Task: estimate the r²SCAN result for Nb5In2 (space group C2/m).
Answer: Fermi-level DOS projected onto Nb 4d orbitals (per eV per Nb atom) 1.00, Fermi-level DOS projected onto In 5s orbitals (per eV per In atom) 0.036 and Fermi-level DOS projected onto In 5p orbitals (per eV per In atom) 0.27

Q: What does r2SCAN+rVV10 shifted to the HSE06 gap give for Bi4Ca8H2O (space group I4/mmm)?
A: The index of refraction at 589 nm for light polarized perpendicular to the c-axis is 3.69 and the real part of the refractive index for E ∥ c at 589 nm is 3.51.

Task: estimate the r²SCAN result for BaI6K2Sn (space group R3) (uniaxial strain ε = -1.6% along [11-20]).
Answer: E_strain 0.366 meV atom⁻¹ and longitudinal stress in uniaxial tension (+) or compression (−) -0.145 GPa

Q: What does r²SCAN give for indium monotelluride-II (uniaxial strain ε = -3% along [111])?
A: The softest optical mode frequency at q = 0 (negative if unstable) is 82.45 1/cm.

Q: What does r2SCAN+U give for FeLu2O6Ti (space group P-1)?
A: The formation energy relative to the convex hull is 90 meV atom⁻¹ and the volumetric mass density is 7.73 g/cm3.

Task: estimate the r²SCAN result for lanthanum calcium oxyborate (Ca4LaO(BO3)3) (space group Cm).
Answer: Kurtz–Perry effective second-harmonic generation coefficient dKP 1.43 pm/V, maximum second-order NLO coefficient d for co-polarized fundamental and SH waves 2.16 pm/V and Miller δ 0.165 pm/V

Task: estimate the r2SCAN+U result for La2Mn3O9Sr (space group P-3c1).
Answer: La quadrupolar coupling constant CQ (absolute value) 16.7 MHz and La NQR frequency ν_NQR (highest line) 3.58 MHz

Task: estimate the r²SCAN result for YNiSi (space group Pnma).
Answer: EFG Vzz (Si) 2.27 ×10²¹ V/m² and electric field gradient asymmetry η at the silicon nucleus 0.31

Q: What does r²SCAN give for GaIn2Y6 (space group P-62m)?
A: The average partial charge on yttrium by Bader partitioning is 1.26 e, the average partial charge on indium by Bader partitioning is -2.38 e and the average partial charge on gallium by Bader partitioning is -2.77 e.

Task: estimate the r2SCAN+rVV10 result for Ag3CsSm2Te5 (space group Cmcm).
Answer: vibrational Helmholtz energy A_vib at 50 K 15 meV atom⁻¹, vibrational Helmholtz energy A_vib at 100 K 6 meV atom⁻¹, vibrational Helmholtz energy A_vib at 200 K -27 meV atom⁻¹, vibrational Helmholtz energy A_vib at 298 K -72 meV atom⁻¹, vibrational Helmholtz energy A_vib at 600 K -255 meV atom⁻¹ and vibrational Helmholtz energy A_vib at 1000 K -557 meV atom⁻¹

Q: What does r2SCAN+rVV10 give for P6/mmm NbAu2(10-10) on P6/mmm MgB2(0001)?
A: The separation work is 5.82 J m⁻², the minimum atom–atom distance between film and substrate is 2.33 Å and the ΔΦ (film relative to the substrate) is -1.08 eV.

Task: estimate the r2SCAN+rVV10 result for BaSe6Zr3 (space group P21/m).
Answer: average partial charge on barium by Bader partitioning 1.41 e, average partial charge on zirconium by Bader partitioning 1.88 e and average partial charge on selenium by Bader partitioning -1.18 e

Task: estimate the r²SCAN result for P7Rh12Zr2 (space group P-3).
Answer: ρ × λ (worst axis) 38.3 ×10⁻¹⁶ Ω m²

Task: estimate the r²SCAN result for ordered Hf0.75Zr0.25Al2 (space group P3m1).
Answer: ρ × λ (worst axis) 43.3 ×10⁻¹⁶ Ω m²

Q: What does r2SCAN with HSE06 band edges give for O vacancy in MgSn2O5 (space group Cmcm) (site 8f at 0 0.05 0.12, in the growth that favours it most) (remark: further charges may be stable)?
A: The formation energy with the Fermi level at midgap is -0.13 eV.

Q: What does r2SCAN+rVV10 give for Sr4SbAsBr2 (space group P2/m)?
A: The avg. Bader vol. (Sr) is 21.3 Å3, the avg. Bader vol. (Sb) is 54.3 Å3, the avg. Bader vol. (As) is 47.5 Å3 and the avg. Bader vol. (Br) is 43.9 Å3.